compound, space group, system, functional, remark, result
BaSr3Se3Te, Immm, -, HSE06 hybrid DFT, -, formation energy per atom -2.15 eV per atom
ZnCeRbSe3, Cmcm, -, r2SCAN+rVV10, -, ⟨q_Bader⟩(Rb) 0.82 e; ⟨q_Bader⟩(Ce) 1.80 e; ⟨q_Bader⟩(Zn) 0.71 e; ⟨q_Bader⟩(Se) -1.11 e
Al4Ca4P4CN3, I4mm, -, DFT-LDA, -, density of states within about 0.4 eV of the Fermi energy 0.316 states/eV per atom
Zr2AlNi2N5, Pc, -, r2SCAN meta-GGA, the magnetic order is undecided, maximum on-site magnetic moment 1.47 μ_B; magnetic polarization J 0.11 T; energy advantage of parallel spin alignment over the best alternative arrangement -173 meV per magnetic atom
TiMnSr3O7, I4mm, at 300 K, r2SCAN+U, -, frequency below which phonons contribute 50% of κL 85 cm^-1; frequency below which phonons contribute 90% of κL 362 cm^-1
(11-20)-oriented thallium hexafluorogermanate surface, P-3m1, 11.6 Å film, DFT-LDA, -, valence band maximum below the vacuum level 7.86 eV
FeLaBa2O6, Fm-3m, -, r2SCAN+U, -, magnitude of CQ(O) 5.57 MHz; frequency of the uppermost O NQR line 1.67 MHz
zinc-blende SiGe, F-43m, +1.2% uniaxial strain along [001], DFT (PBEsol), -, average volume per atom 21.6 Å^3/atom
C6H22CuN4O8, P-1, -, r2SCAN+rVV10, -, depth of the other spin channel's band edge below the valence band maximum 0.49 eV; energy of the other spin channel's band edge above the conduction band minimum 2.37 eV
In2ZnSr2, C2/m, -, r2SCAN meta-GGA, -, real dielectric function ε1(633 nm) -5.8; imaginary part of the dielectric function at 633 nm 16
AlCrY2C, P4/mmm, -, r2SCAN + SOC, -, m_orb(Cr) for M ∥ a -0.021 μ_B
Ni3N(0001) on top of Ag2BaS2(0001), -, -, r2SCAN+rVV10, this method failed a lab check: work of separation, interfacial work of separation 1.76 J/m2
(001)-oriented perovskite lanthanum yttrium oxide surface, -, 8.8 Å film, HSE06 hybrid DFT, -, mean nearest-neighbour distance 2.245 Å; extent of the slab's atomic coordinates along the surface normal 7.433 Å; shortest interatomic distance 2.174 Å
Sr2Cu(BO3)2, C2/m, at 300 K, r2SCAN meta-GGA, -, lattice thermal conductivity (κl) along [100] 1.8 W/mK; lattice thermal conductivity along [010] 4.7 W/mK; c-axis phonon thermal conductivity kph 3.4 W/mK
InNb6Sb, Pm-3, -, r2SCAN meta-GGA, -, EFG tensor eigenvalue Vzz for Nb 5.42 ×10²¹ V/m²; asymmetry parameter of the electric field gradient at Nb 0.49; magnitude of CQ(Nb) 41.9 MHz; frequency of the uppermost Nb NQR line 6.85 MHz; EFG tensor eigenvalue Vzz for In 0.00 ×10²¹ V/m²; EFG tensor eigenvalue Vzz for Sb 0.00 ×10²¹ V/m²
SbPoCl, P3m1, -, r2SCAN+rVV10, -, convex hull distance ΔE_hull 0.0 meV atom⁻¹; cohesive energy 2.70 eV per atom; density ρ 6.40 g/cm³; formation enthalpy with spin-orbit coupling -0.475 eV per atom
LiSi2N3, Cmc21, Mg on Li's site, HSE06 hybrid DFT, -, (+1/−1) CTL above the VBM 5.41 eV; (+1/−1) CTL below the CBM 1.09 eV
LaFeAl, C2/m, -, r2SCAN meta-GGA, -, magnetic moment per atom 0.00 μB/atom
Ni4SiB, Pnma, -, r2SCAN meta-GGA, -, real dielectric function ε1(633 nm) 1.9; imaginary part of the dielectric function at 633 nm 18
Pu3BaK4O12, Im-3m, -, r2SCAN meta-GGA, -, NV (300 K) 3.7e+19 cm⁻³; energy separation to the next valence band of the same spin 0.24 eV; absolute VBM↑–VBM↓ separation 1.17 eV
Al4AgLi3O8, R-3m, -, AM05, -, average volume per atom 10.2 Å^3/atom
Fm-3m ZrO2(110) on P3221 SiO2(10-10), -, -, r2SCAN+rVV10, -, closest atomic contact across the interface 1.61 Å
rubidium tetrathioarsenate, I-43m, -, HSE06 hybrid DFT, -, cell parameter a 8.053 Å; density ρ 2.923 g/cm³; mean nearest-neighbour distance 2.598 Å
C17H15BrN2O3, P-1, -, r2SCAN+rVV10, -, CBM effective mass 9.20 m_0